At the PBEsol level, cubic AlInO<sub>3</sub> (Pm-3m) shows a volume of the unit cell of 49.69 Å³, a number of formula units Z of 1 and a volume per atom of 9.937 Å³.
According to SevenNet-0 (machine-learned potential), Mg4PdCu3 (P4/mmm) has a volume of the unit cell (Z = 1) of 125.9 Å³.